crystal & space group & method & result \\
\hline
Fe2Pd5 & C2/c & DFT (r2SCAN) & energy above hull (E_hull) 31 meV per atom; E_coh 4.39 eV/atom; DOS at the Fermi level 0.62 per eV per atom; Sommerfeld constant without mass enhancement 10.22 mJ/(mol K²); ρ 10.61 g/cc \\
YSc2Hf & C2/m & DFT (r2SCAN) & energy above hull (E_hull) 79 meV per atom; E_coh 4.56 eV/atom; DOS at the Fermi level 0.99 per eV per atom; Sommerfeld constant without mass enhancement 9.32 mJ/(mol K²); ρ 5.62 g/cc; formation energy with SOC 0.076 eV/atom \\
CrS2 & No. 227 & DFT (r2SCAN) & energy above hull (E_hull) 155 meV per atom; E_coh 3.85 eV/atom; DOS at the Fermi level 0.81 per eV per atom; Sommerfeld constant without mass enhancement 5.73 mJ/(mol K²); ρ 3.53 g/cc \\
ZnDy & No. 221 & DFT (r2SCAN) & energy above hull (E_hull) 0.0 meV per atom; DOS at the Fermi level 1.06 per eV per atom; Sommerfeld constant without mass enhancement 5.00 mJ/(mol K²); ρ 8.50 g/cc; net moment of the non-4f electrons 0.13 μB per formula unit \\
Pt12TiSc3 & No. 123 & DFT (r2SCAN) & energy above hull (E_hull) 0.0 meV per atom; E_coh 6.39 eV/atom; DOS at the Fermi level 0.59 per eV per atom; Sommerfeld constant without mass enhancement 22.2 mJ/(mol K²); ρ 16.84 g/cc; formation energy with SOC -1.053 eV/atom \\
Pd2MgThGe2 & No. 164 & DFT (r2SCAN) & energy above hull (E_hull) 0.0 meV per atom; E_coh 4.71 eV/atom; DOS at the Fermi level 0.50 per eV per atom; Sommerfeld constant without mass enhancement 7.14 mJ/(mol K²); ρ 9.00 g/cc; formation energy with SOC -0.776 eV/atom \\
Y2AlB2 & Cmmm & DFT (r2SCAN) & energy above hull (E_hull) 71 meV per atom; E_coh 5.34 eV/atom; DOS at the Fermi level 0.34 per eV per atom; Sommerfeld constant without mass enhancement 3.95 mJ/(mol K²); ρ 4.56 g/cc \\
Pd3Ni2La & No. 191 & DFT (r2SCAN) & energy above hull (E_hull) 117 meV per atom; E_coh 4.69 eV/atom; DOS at the Fermi level 0.66 per eV per atom; Sommerfeld constant without mass enhancement 9.30 mJ/(mol K²); ρ 9.49 g/cc \\
ZrPdAl2 & P4/mmm & DFT (r2SCAN) & energy above hull (E_hull) 66 meV per atom; E_coh 4.98 eV/atom; DOS at the Fermi level 0.31 per eV per atom; Sommerfeld constant without mass enhancement 2.92 mJ/(mol K²); ρ 6.29 g/cc \\
PdIrSi2 & No. 26 & DFT (r2SCAN) & energy above hull (E_hull) 21 meV per atom; E_coh 5.80 eV/atom; DOS at the Fermi level 0.20 per eV per atom; Sommerfeld constant without mass enhancement 1.88 mJ/(mol K²); ρ 10.15 g/cc; formation energy with SOC -0.650 eV/atom \\
Cu5Ge2 & No. 160 & DFT (r2SCAN) & energy above hull (E_hull) 88 meV per atom; E_coh 3.80 eV/atom; DOS at the Fermi level 0.30 per eV per atom; Sommerfeld constant without mass enhancement 4.90 mJ/(mol K²); ρ 8.23 g/cc \\
InRhMg2 & No. 123 & DFT (r2SCAN) & energy above hull (E_hull) 49 meV per atom; E_coh 3.19 eV/atom; DOS at the Fermi level 0.31 per eV per atom; Sommerfeld constant without mass enhancement 2.96 mJ/(mol K²); ρ 6.03 g/cc \\
Ag2CuMg & No. 225 & DFT (r2SCAN) & energy above hull (E_hull) 79 meV per atom; E_coh 2.88 eV/atom; DOS at the Fermi level 0.29 per eV per atom; Sommerfeld constant without mass enhancement 2.72 mJ/(mol K²); ρ 7.93 g/cc \\
Zn5Au5Y2 & No. 47 & DFT (r2SCAN) & energy above hull (E_hull) 24 meV per atom; E_coh 3.26 eV/atom; DOS at the Fermi level 0.44 per eV per atom; Sommerfeld constant without mass enhancement 12.4 mJ/(mol K²); ρ 11.3 g/cc; formation energy with SOC -0.554 eV/atom \\
PaCr2Tl3Se6 & No. 12 & r2SCAN+rVV10 & energy above hull (E_hull) 21 meV per atom; E_coh 4.02 eV/atom; DOS at the Fermi level 0.48 per eV per atom; Sommerfeld constant without mass enhancement 13.6 mJ/(mol K²); ρ 7.75 g/cc; formation energy with SOC -0.858 eV/atom \\
AlIn5Sr & No. 123 & DFT (r2SCAN) & energy above hull (E_hull) 85 meV per atom; E_coh 2.69 eV/atom; DOS at the Fermi level 0.38 per eV per atom; Sommerfeld constant without mass enhancement 6.30 mJ/(mol K²); ρ 6.10 g/cc \\
Ni5MgSb & No. 123 & DFT (r2SCAN) & energy above hull (E_hull) 163 meV per atom; E_coh 3.96 eV/atom; DOS at the Fermi level 0.62 per eV per atom; Sommerfeld constant without mass enhancement 10.29 mJ/(mol K²); ρ 7.82 g/cc; formation energy with SOC -0.024 eV/atom \\
CdNaCs2As2 & No. 72 & r2SCAN+rVV10 & energy above hull (E_hull) 56 meV per atom; E_coh 2.21 eV/atom; DOS at the Fermi level 0.50 per eV per atom; Sommerfeld constant without mass enhancement 7.14 mJ/(mol K²); ρ 4.67 g/cc \\
Sc3CBr3 & P21/m & DFT (r2SCAN) & energy above hull (E_hull) 3 meV per atom; E_coh 4.88 eV/atom; DOS at the Fermi level 0.28 per eV per atom; Sommerfeld constant without mass enhancement 4.55 mJ/(mol K²); ρ 4.32 g/cc \\
Ni5Mo & No. 189 & DFT (r2SCAN) & energy above hull (E_hull) 44 meV per atom; E_coh 4.81 eV/atom; DOS at the Fermi level 1.09 per eV per atom; Sommerfeld constant without mass enhancement 15.42 mJ/(mol K²); ρ 9.64 g/cc \\
AlZn3Sr4 & No. 25 & DFT (r2SCAN) & energy above hull (E_hull) 19 meV per atom; E_coh 2.09 eV/atom; DOS at the Fermi level 0.75 per eV per atom; Sommerfeld constant without mass enhancement 14.16 mJ/(mol K²); ρ 3.74 g/cc \\
TiRuSb & Pnma & DFT (r2SCAN) & energy above hull (E_hull) 179 meV per atom; E_coh 4.96 eV/atom; DOS at the Fermi level 0.66 per eV per atom; Sommerfeld constant without mass enhancement 4.65 mJ/(mol K²); ρ 8.45 g/cc; formation energy with SOC -0.446 eV/atom \\
In12Pd7La2 & No. 174 & DFT (r2SCAN) & energy above hull (E_hull) 38 meV per atom; E_coh 3.72 eV/atom; DOS at the Fermi level 0.30 per eV per atom; Sommerfeld constant without mass enhancement 14.7 mJ/(mol K²); ρ 8.89 g/cc \\
VInSe2 & No. 187 & DFT (r2SCAN) & energy above hull (E_hull) 180 meV per atom; E_coh 3.72 eV/atom; DOS at the Fermi level 0.18 per eV per atom; Sommerfeld constant without mass enhancement 1.72 mJ/(mol K²); ρ 5.95 g/cc \\
BiY4As2Se & No. 10 & r2SCAN+rVV10 & energy above hull (E_hull) 36 meV per atom; E_coh 5.32 eV/atom; DOS at the Fermi level 0.24 per eV per atom; Sommerfeld constant without mass enhancement 4.56 mJ/(mol K²); ρ 6.36 g/cc; formation energy with SOC -1.724 eV/atom \\
Sn4AsTe3 & P4/mmm & r2SCAN+rVV10 & energy above hull (E_hull) 57 meV per atom; E_coh 3.23 eV/atom; DOS at the Fermi level 0.39 per eV per atom; Sommerfeld constant without mass enhancement 7.36 mJ/(mol K²); ρ 6.57 g/cc; formation energy with SOC -0.169 eV/atom \\
CeYbS3 & Cmcm & DFT (r2SCAN) & energy above hull (E_hull) 0.0 meV per atom; E_coh 5.25 eV/atom; DOS at the Fermi level 1.59 per eV per atom; Sommerfeld constant without mass enhancement 18.75 mJ/(mol K²); ρ 5.83 g/cc \\
Ca2Pd2Pt2As3 & I-4m2 & DFT (r2SCAN) & energy above hull (E_hull) 5 meV per atom; E_coh 4.50 eV/atom; DOS at the Fermi level 0.36 per eV per atom; Sommerfeld constant without mass enhancement 7.65 mJ/(mol K²); ρ 8.50 g/cc; formation energy with SOC -0.887 eV/atom \\
Hf2MnSi2 & P4/mbm & DFT (r2SCAN) & energy above hull (E_hull) 53 meV per atom; E_coh 5.78 eV/atom; DOS at the Fermi level 0.42 per eV per atom; Sommerfeld constant without mass enhancement 4.95 mJ/(mol K²); ρ 9.51 g/cc; formation energy with SOC -0.726 eV/atom \\
Ti8CO4 & P-4m2 & DFT (r2SCAN) & energy above hull (E_hull) 106 meV per atom; E_coh 6.22 eV/atom; DOS at the Fermi level 0.71 per eV per atom; Sommerfeld constant without mass enhancement 21.8 mJ/(mol K²); ρ 5.09 g/cc \\
RuNb2Hf2 & No. 139 & DFT (r2SCAN) & energy above hull (E_hull) 33 meV per atom; E_coh 6.69 eV/atom; DOS at the Fermi level 0.97 per eV per atom; Sommerfeld constant without mass enhancement 11.45 mJ/(mol K²); ρ 11.73 g/cc; formation energy with SOC -0.319 eV/atom \\
GaPd6Nb & No. 123 & DFT (r2SCAN) & energy above hull (E_hull) 0.0 meV per atom; E_coh 4.72 eV/atom; DOS at the Fermi level 0.20 per eV per atom; Sommerfeld constant without mass enhancement 3.68 mJ/(mol K²); ρ 11.11 g/cc \\